Calculated properties

CO$_{4}$Si (space group P-6m2) | PBEsol | cell volume V (Z = 2): 160.5 Å³